Task: estimate the PET-OMAD-S (machine-learned potential) result for CsPbBr3 [Cmcm].
Answer: bulk modulus 15 GPa
Experiment gives CsPbBr3 (Pnma) a bulk modulus of 15.5 GPa.

Q: What does r2SCAN meta-GGA give for Ni4SnGe3 [Imm2]?
A: The bulk modulus is 145 GPa.

Q: What does r²SCAN+rVV10 give for C18H22N4O4 [P-1]?
A: The bulk modulus is 20 GPa.

Task: estimate the r2SCAN meta-GGA result for KSr(BH4)3 [Pna21].
Answer: bulk modulus 14 GPa

Task: estimate the HSE06 hybrid DFT result for NiSc₂Mg₂ [I4/mmm].
Answer: bulk modulus 61 GPa

Task: estimate the r2SCAN meta-GGA result for LaAu2Ga2 [P4/nmm].
Answer: bulk modulus 102 GPa

Q: What does r2SCAN meta-GGA give for BiPd₅Mg [P4/mmm]?
A: The bulk modulus is 129 GPa.

Q: What does r2SCAN meta-GGA give for Bi₄ThY₃ [Cmmm]?
A: The bulk modulus is 63 GPa.

Q: What does r2SCAN meta-GGA give for AlInAuCa [Amm2]?
A: The bulk modulus is 70 GPa.

Q: What does r2SCAN meta-GGA give for Pt₅Ta [C2/m]?
A: The bulk modulus is 274 GPa.

Q: What does r²SCAN+U give for IrFe₂Ba₃O₉ [P3̄m1]?
A: The bulk modulus is 141 GPa.

Q: What does r²SCAN+rVV10 give for C₁₀H₁₀F₂S₂ [P1̄]?
A: The bulk modulus is 12 GPa.